According to r²SCAN, Ba2InF8 in P-1 has a number of electrons in occupied 5p states per Ba atom of 5.9, a band center ε_5p − E_VBM of occupied Ba states of -8.57 eV, a number of electrons in occupied 5s states per In atom of 0.4, a band center ε_5s − E_VBM of occupied In states of -3.78 eV, a number of electrons in occupied 5p states per In atom of 0.5 and a band center ε_5p − E_VBM of occupied In states of -2.29 eV.
At the r²SCAN level, La2Pt4Zn3Ge in P-4m2 shows a number of electrons in occupied 3d states per Zn atom of 10, an occupied Zn 3d band centre relative to E_F of -7.34 eV, a number of electrons in occupied 4s states per Ge atom of 1.5, an occupied Ge 4s band centre relative to E_F of -8.98 eV, a number of electrons in occupied 4p states per Ge atom of 3.0 and an occupied Ge 4p band centre relative to E_F of -3.41 eV.
At the r²SCAN level, MoMn2GeN in P4/mmm shows a number of electrons in occupied 4p states per Ge atom of 3.1, an occupied Ge 4p band centre relative to E_F of -4.08 eV, a number of electrons in occupied 2p states per N atom of 4.2 and an occupied N 2p band centre relative to E_F of -6.79 eV.
According to r²SCAN, Sc6Ge2SbS3 in C2/m has a number of electrons in occupied 5s states per Sb atom of 1.5, an occupied Sb 5s band centre relative to E_F of -9.91 eV, a number of electrons in occupied 5p states per Sb atom of 3.9, an occupied Sb 5p band centre relative to E_F of -2.85 eV, a number of electrons in occupied 3p states per S atom of 4.8 and an occupied S 3p band centre relative to E_F of -5.00 eV.
At the r2SCAN+rVV10 level, C6H6N2OS2 in P21 shows a number of electrons in occupied 2p states per N atom of 3.8, a band center ε_2p − E_VBM of occupied N states of -5.02 eV, a number of electrons in occupied 3p states per S atom of 3.1 and a band center ε_3p − E_VBM of occupied S states of -4.40 eV.
At the r2SCAN+rVV10 level, Ba6In2OF in Fm-3m shows a number of electrons in occupied 2p states per O atom of 5.3, an occupied O 2p band centre relative to E_F of -4.26 eV, a number of electrons in occupied 2p states per F atom of 5.7 and an occupied F 2p band centre relative to E_F of -7.68 eV.
According to r²SCAN, CaPd4SnP2 in P4/mmm has a number of electrons in occupied 3p states per P atom of 3.8 and an occupied P 3p band centre relative to E_F of -4.65 eV.
At the r2SCAN+U level, MnIn(BF4)2 in P-3m1 shows a number of electrons in occupied 3d states per Mn atom of 5.2, a band center ε_3d − E_VBM of occupied Mn states of -5.16 eV, a number of electrons in occupied 5s states per In atom of 1.9, a band center ε_5s − E_VBM of occupied In states of -4.99 eV, a number of electrons in occupied 5p states per In atom of 0.8 and a band center ε_5p − E_VBM of occupied In states of -2.27 eV.
At the r²SCAN level, Ba7Ga4Ge9 in Fmm2 shows a number of electrons in occupied 5p states per Ba atom of 6.0, an occupied Ba 5p band centre relative to E_F of -13.91 eV, a number of electrons in occupied 4s states per Ga atom of 1.2, an occupied Ga 4s band centre relative to E_F of -6.83 eV, a number of electrons in occupied 4p states per Ga atom of 2.4 and an occupied Ga 4p band centre relative to E_F of -3.62 eV.
According to r²SCAN, La3CuGa10 in Pmmm has a number of electrons in occupied 4s states per Ga atom of 1.0, an occupied Ga 4s band centre relative to E_F of -6.80 eV, a number of electrons in occupied 4p states per Ga atom of 2.1 and an occupied Ga 4p band centre relative to E_F of -3.12 eV.
According to r²SCAN, La3Pt8Au in R3m has a number of electrons in occupied 5d states per La atom of 2.2, an occupied La 5d band centre relative to E_F of -3.46 eV, a number of electrons in occupied 4f states per La atom of 0.2, an occupied La 4f band centre relative to E_F of -2.61 eV, a number of electrons in occupied 5d states per Pt atom of 8.9 and an occupied Pt 5d band centre relative to E_F of -3.35 eV.
At the r2SCAN+rVV10 level, wurtzite HgTe shows a number of electrons in occupied 5d states per Hg atom of 10, an occupied Hg 5d band centre relative to E_F of -7.10 eV, a number of electrons in occupied 5s states per Te atom of 1.9, an occupied Te 5s band centre relative to E_F of -11.36 eV, a number of electrons in occupied 5p states per Te atom of 4.8 and an occupied Te 5p band centre relative to E_F of -2.49 eV.